- Pnma BiCuS2(001) on Fm-3m LaP(100): r2SCAN+rVV10 work of separation 0.962 J/m2, shortest nearest-neighbor distance across the interface 2.20 Å, interface dipole (ID) 0.975 eV
- TiO₂(101) (anatase type)/Pt(001) interface: r2SCAN+rVV10 (remark: this method failed a lab check: a work of adhesion's change between two substrates) work of separation 0.97 J/m2, work of adhesion (capped at twice the metal surface energy) 0.97 J/m2, Young contact angle θ_Y 128 °
- Pm-3m PrCd(110) on Fd-3m Bi2Sn2O7(110): r2SCAN+rVV10 (remark: this method failed a lab check: work of separation) work of separation 3.11 J/m2
- ZnSe(100) [F-43m]/LaN(100) [Fm-3m]: r2SCAN+rVV10 work of separation 1.06 J/m2, shortest nearest-neighbor distance across the interface 1.95 Å, interface dipole (ID) 2.11 eV
- PtSn(10-10) [P6₃/mmc]/ZrB₁₂(100) [Fm-3m]: r2SCAN+rVV10 work of separation 1.83 J/m2, shortest nearest-neighbor distance across the interface 2.32 Å, contact potential difference Φ(PtSn) − Φ(ZrB₁₂) -0.323 eV
- Pmc21 ScAlN2(110) [wurtzite (10-10)] on Pnma SrY2O4(001), fit 2: r2SCAN+rVV10 work of separation 1.83 J/m2, shortest nearest-neighbor distance across the interface 1.80 Å, interface dipole (ID) -0.119 eV
- Zr(0001) on SrHfO3(001) (orthorhombic perovskite structure): r2SCAN+rVV10 (remark: this method failed a lab check: a work of adhesion's change between two substrates) work of separation 2.11 J/m2, work of adhesion (capped at twice the metal surface energy) 2.11 J/m2, Young contact angle θ_Y 85 °
- Au(111) [Fm-3m]/CaNb₂O₆(100) [Pbcn]: r2SCAN+rVV10 (remark: this method failed a lab check: work of separation) work of separation 0.505 J/m2
- Cr₃C(001) [Pnma]/Nb₅Si₃(100) [I4/mcm]: r2SCAN+rVV10 work of separation 4.87 J/m2, shortest nearest-neighbor distance across the interface 2.40 Å, contact potential difference Φ(Cr₃C) − Φ(Nb₅Si₃) 0.465 eV
- SnSe(111) [Cmcm]/ScPtSb(110) [F-43m]: r2SCAN+rVV10 work of separation 1.02 J/m2, shortest nearest-neighbor distance across the interface 2.66 Å, interface dipole (ID) 0.14 eV
- HoS(100) [Fm-3m]/TeO₂(100) [P4₁2₁2]: r2SCAN+rVV10 (remark: this method failed a lab check: work of separation) work of separation 3.11 J/m2
- YSi₂(101) [I4₁/amd]/CaWO₄(101) [I4₁/a]: r2SCAN+rVV10 (remark: this method failed a lab check: work of separation) work of separation 0.76 J/m2